Computed values

With r²SCAN, we obtain for La3PdGa3Ge2 [P-62m, hexagonal] a shear modulus of 30.8 GPa, a Young's modulus of 81.1 GPa, a Poisson ratio of 0.32, a density of 7.11 g/cm³, a hydrostatic bulk modulus of 72.1 GPa and a universal anisotropy index of 2.9.
Calculations on CoZn3 [P63/mmc, hexagonal] with r²SCAN yield a shear modulus of 56 GPa and a Young's modulus of 146 GPa.
With r²SCAN, we obtain for K2B4O5(OH)4·H2O [P-1, triclinic] a shear modulus of 14.3 GPa, a Young's modulus of 37.5 GPa, a Poisson ratio of 0.31, a density of 2.14 g/cm³, a hydrostatic bulk modulus of 33.3 GPa and a universal anisotropy index of 0.72.
Calculations on BaCaV2O7 [Pnma, orthorhombic] with r²SCAN+U yield a shear modulus of 23 GPa and a Young's modulus of 61 GPa.
With r²SCAN, we obtain for CrB-type TaB a shear modulus of 228 GPa and a Young's modulus of 547 GPa.
Calculations on BeZnAsI [P3m1] with r²SCAN+rVV10 yield a shear modulus of 14 GPa and a Young's modulus of 38 GPa.
Calculations on stannite Ag2CdGeSe4 with r²SCAN+rVV10 yield a shear modulus of 12 GPa and a Young's modulus of 34 GPa.
With r²SCAN, we obtain for Ru3GaGe2 [P4/mmm, tetragonal] a shear modulus of 80 GPa and a Young's modulus of 215 GPa.
Calculations on Na2FeU2(C2O4)6·4H2O [P-1] with r²SCAN+U yield a shear modulus of 19.1 GPa, a Young's modulus of 49.6 GPa, a Poisson ratio of 0.30, a density of 3.34 g/cm³, a hydrostatic bulk modulus of 39.8 GPa and a universal anisotropy index of 1.8.
With r²SCAN, we obtain for MnPd5P [P4/mmm, tetragonal] a shear modulus of 63.4 GPa, a Young's modulus of 169 GPa, a Poisson ratio of 0.33, a density of 9.83 g/cm³, a hydrostatic bulk modulus of 170 GPa and a universal anisotropy index of 0.56.
With r²SCAN, we obtain for HfNi9Al2 [P4/mmm, tetragonal] a shear modulus of 98.8 GPa, a Young's modulus of 255 GPa, a Poisson ratio of 0.29, a density of 9.15 g/cm³, a hydrostatic bulk modulus of 201 GPa and a universal anisotropy index of 0.82.
Calculations on Sc4RhPd2In [R-3m, rhombohedral] with r²SCAN yield a shear modulus of 33.3 GPa, a Young's modulus of 90.9 GPa, a Poisson ratio of 0.36, a density of 6.79 g/cm³, a hydrostatic bulk modulus of 111 GPa and a universal anisotropy index of 0.33.
With r²SCAN, we obtain for YPd6O8 [Fm-3m, cubic] a shear modulus of 34 GPa and a Young's modulus of 94 GPa.
With r²SCAN, we obtain for TiCrSi4 [P2, monoclinic] a shear modulus of 143 GPa and a Young's modulus of 331 GPa.
Calculations on ZnGa7Al4 [P-1, triclinic] with r²SCAN yield a shear modulus of 10.4 GPa, a Young's modulus of 29.6 GPa, a Poisson ratio of 0.43, a density of 5.49 g/cm³, a hydrostatic bulk modulus of 69.0 GPa and a universal anisotropy index of 0.52.
With r²SCAN, we obtain for MgRhPt2 [P4/mmm, tetragonal] a shear modulus of 91.1 GPa, a Young's modulus of 238 GPa, a Poisson ratio of 0.31, a density of 14.5 g/cm³, a hydrostatic bulk modulus of 204 GPa and a universal anisotropy index of 0.60.
With r²SCAN+rVV10, we obtain for Ba5AgBi3 [P63/mcm, hexagonal] a shear modulus of 16 GPa and a Young's modulus of 40 GPa.
With r²SCAN, we obtain for LaZr2Zn9 [R-3m, rhombohedral] a shear modulus of 55.8 GPa, a Young's modulus of 140 GPa, a Poisson ratio of 0.26, a density of 7.36 g/cm³, a hydrostatic bulk modulus of 97.0 GPa and a universal anisotropy index of 0.07.
Calculations on HfTi2C2 [R-3m, rhombohedral] with r²SCAN yield a shear modulus of 50.1 GPa, a Young's modulus of 136 GPa, a Poisson ratio of 0.36, a density of 7.53 g/cm³, a hydrostatic bulk modulus of 160 GPa and a universal anisotropy index of 100.
With r²SCAN, we obtain for SrSc2Te4 [Pnma, orthorhombic] a shear modulus of 25 GPa and a Young's modulus of 64 GPa.
Calculations on kusachiite (Bi2CuO4) with r²SCAN yield a shear modulus of 27.9 GPa, a Young's modulus of 72.7 GPa, a Poisson ratio of 0.30, a density of 8.58 g/cm³, a hydrostatic bulk modulus of 61.4 GPa and a universal anisotropy index of 1.4. Measurements on Bi2CuO4 (P4/ncc) find a density of 8.5 g/cm³ (kusachiite).
Calculations on HgMoO4 [C2/c, monoclinic] with r²SCAN+rVV10 yield a shear modulus of 37 GPa and a Young's modulus of 96 GPa.
With r²SCAN, we obtain for Ta8Nb3 [C2/m, monoclinic] a shear modulus of 57.6 GPa, a Young's modulus of 157 GPa, a Poisson ratio of 0.37, a density of 14.5 g/cm³, a hydrostatic bulk modulus of 195 GPa and a universal anisotropy index of 0.01.
With r²SCAN+U, we obtain for NiNbO4 [P2/c, monoclinic] a shear modulus of 63.1 GPa, a Young's modulus of 169 GPa, a Poisson ratio of 0.34, a density of 5.75 g/cm³, a hydrostatic bulk modulus of 176 GPa and a universal anisotropy index of 1.2.